PBEsol predicts that WTiN₂ (P3̄m1) has a unit cell volume of 38.75 Å³ and a number of atoms in the cell of 4.
r²SCAN+U+rVV10 gives ScTi₆Cl₁₄ (P1) a cell volume V of 478.0 Å³, a number of formula units Z of 1 and a volume per atom of 22.76 Å³.
r2SCAN predicts that MgAuP (P4/nmm) has a unit cell volume (Z = 2) of 106.9 Å³.
SevenNet-0 (machine-learned potential) predicts that YPt₅ (P6/mmm) has a unit cell volume (Z = 1) of 111.3 Å³.
PET-OMAD-S (machine-learned potential) predicts that Cu3Ni (P-6m2) has a cell volume V (4 atoms) of 44.11 Å³.
PET-MAD-S 1.6+D3(BJ) (machine-learned potential) predicts that In₃GaTe₄ (Pm) has a unit cell volume of 271.1 Å³, a number of formula units Z of 1 and a volume per atom of 33.88 Å³.
r2SCAN gives FeAu3 (Pm-3m) (remark: not the ground state) a volume of the unit cell of 66.35 Å³ and a number of formula units Z of 1.
PBE0 gives 2H-tungsten diselenide a conventional cell volume of 138.1 Å³ and a number of formula units Z of 2.
r2SCAN gives potassium nonahydridorhenate (P6̄2m) a unit cell volume (Z = 3) of 431.6 Å³ and a volume per atom of 11.99 Å³.
HSE06 gives NbTaCo (Imma) a cell volume V (12 atoms) of 186.4 Å³.
r²SCAN+D3(BJ) gives ordered Zr₀.₅Ti₀.₅Se₀.₅Te₁.₅ (Pm) a unit cell volume of 166.4 Å³ and a number of atoms in the cell of 6.
PBEsol+D3(BJ) predicts that YTeF (P6₃mc) has a cell volume of 135.9 Å³ and a number of atoms in the cell of 6.
PET-OMAD-S (machine-learned potential) predicts that ordered Zr₀.₅Ti₀.₅S₂ (P2₁/m) has a volume of the conventional unit cell (12 atoms) of 217.4 Å³ and a volume per atom of 18.11 Å³.
PBE+U predicts that Cs₂Sb₂Co₂O₇ (C2/m) has a cell volume (26 atoms) of 558.5 Å³.
PET-MAD-S 1.6 (machine-learned potential) predicts that Ag₅FBr₄ (I4/mmm) has a unit cell volume of 476.4 Å³ and a number of formula units Z of 2.
r2SCAN gives BaHg₆ (Pnma) a unit cell volume (Z = 4) of 777.0 Å³ and a volume per atom of 27.75 Å³.
PBE predicts that ErAu₂ (I4/mmm) has a unit cell volume of 124.4 Å³, a number of atoms in the cell of 6 and a volume per atom of 20.74 Å³.
LDA gives hafnium disulfide (Fm3̄m) a unit cell volume (Z = 4) of 227.8 Å³ and a volume per atom of 18.99 Å³.
HSE06 predicts that Hf₂Pd₃Pt₃ (Fmmm) has a unit cell volume of 508.3 Å³ and a number of formula units Z of 4.
HSE06 gives Y3Cu8MgO16 (P1) a unit cell volume (Z = 1) of 296.5 Å³.
MACE-MPA-0 (machine-learned potential) predicts that AgCu₃Al₈ (C222) has a unit-cell volume of 376.2 Å³ and a number of atoms in the cell of 24.
LDA predicts that MoSiC2 (R3m) has a volume of the unit cell (hexagonal axes, 12 atoms) of 135.1 Å³.
r2SCAN predicts that W2Mn3Si (P63/mmc) has a volume of the conventional unit cell of 152.2 Å³ and a number of atoms in the cell of 12.
r²SCAN+SOC gives Ta₂Nb₃Ge (R3̄m) a unit cell volume (hexagonal axes, 18 atoms) of 320.0 Å³ and a volume per atom of 17.78 Å³.